Computed values

compound  symmetry  functional  remark  result
HgZn2Te3  Cc  r2SCAN meta-GGA  -  refractive indices for light polarised (at θ = 39° from z and φ = 180° from x) 3.030; refractive indices for light polarised (along b) 3.049; refractive indices for light polarised (at θ = 51° from z and φ = 0° from x) 3.069
TiSi (210) [Pnma]/Zr3GeO8 (001) [I-42m] interface  -  r²SCAN+rVV10  this method failed a lab check: work of separation  work of separation 1.68 J/m²